DFT results

We ran r2SCAN on Y2Pt4Ga3Ge in P-4m2 and found that its density of states at the Fermi level with spin-orbit coupling is 0.30 per eV per atom. When Rh2TaSn in I4/mmm is calculated with r2SCAN, the density of states at the Fermi level with spin-orbit coupling is 0.69 per eV per atom. When La6PdTe2 in P-62m is calculated with r²SCAN+rVV10, the density of states at the Fermi level with spin-orbit coupling is 0.80 per eV per atom. We ran r2SCAN on Er2Au2In in P4/mbm and found that its density of states at the Fermi level with spin-orbit coupling is 0.57 per eV per atom. We ran r2SCAN on W2Ir5Pt in Amm2 and found that its density of states at the Fermi level with spin-orbit coupling is 0.63 per eV per atom and its cohesive energy E_c including the spin-orbit interaction is 6.83 eV per atom. When Ta2CrSi6 in C222 is calculated with r2SCAN, the density of states at the Fermi level with spin-orbit coupling is 0.15 per eV per atom and the cohesive energy E_c including the spin-orbit interaction is 5.48 eV per atom. When YCoSn in Pnma is calculated with r2SCAN, the density of states at the Fermi level with spin-orbit coupling is 0.54 per eV per atom. When Sc2Au2Zn in P4/mbm is calculated with r2SCAN, the density of states at the Fermi level with spin-orbit coupling is 0.82 per eV per atom. When CaPtBi in P63mc is calculated with r2SCAN, the density of states at the Fermi level with spin-orbit coupling is 0.71 per eV per atom. When CuMnSbS4 in Imma is calculated with r2SCAN, the density of states at the Fermi level with spin-orbit coupling is 0.39 per eV per atom. We ran r2SCAN on MnAu2Zn8 in Immm and found that its density of states at the Fermi level with spin-orbit coupling is 0.29 per eV per atom. When In5Sn in C2/m is calculated with r2SCAN, the density of states at the Fermi level with spin-orbit coupling is 0.43 per eV per atom. When Ba6Ca2RuIr3O18 in Cm is calculated with r2SCAN, the density of states at the Fermi level with spin-orbit coupling is 0.34 per eV per atom. When Mg2Pd3Au3 in Pmmm is calculated with r2SCAN, the density of states at the Fermi level with spin-orbit coupling is 0.19 per eV per atom. When Bi2FeO6 in P42/mnm is calculated with r²SCAN+U, the density of states at the Fermi level with spin-orbit coupling is 0.20 per eV per atom. When La2Pt3InGa4 in P-4m2 is calculated with r2SCAN, the density of states at the Fermi level with spin-orbit coupling is 0.52 per eV per atom. When Ba2CuAu4Ga3 in P-4m2 is calculated with r2SCAN, the density of states at the Fermi level with spin-orbit coupling is 0.50 per eV per atom. When SnSbP2 in R-3m is calculated with r2SCAN, the density of states at the Fermi level with spin-orbit coupling is 0.49 per eV per atom. When ScWC2 in R-3m is calculated with r2SCAN, the density of states at the Fermi level with spin-orbit coupling is 0.41 per eV per atom and the cohesive energy E_c including the spin-orbit interaction is 7.17 eV per atom. We ran r2SCAN on ZrRhCuSn in F-43m and found that its density of states at the Fermi level with spin-orbit coupling is 0.20 per eV per atom. We ran r2SCAN on Na3CrNp3S8 in R-3m and found that its density of states at the Fermi level with spin-orbit coupling is 0.17 per eV per atom. When Ca2La2Pt3 in R-3m is calculated with r2SCAN, the density of states at the Fermi level with spin-orbit coupling is 0.69 per eV per atom and the cohesive energy E_c including the spin-orbit interaction is 4.86 eV per atom. When SrEuTl2 in P4/mmm is calculated with r2SCAN, the density of states at the Fermi level with spin-orbit coupling is 0.65 per eV per atom. When FeNiSb6 in C2/m is calculated with r2SCAN, the density of states at the Fermi level with spin-orbit coupling is 0.004 per eV per atom.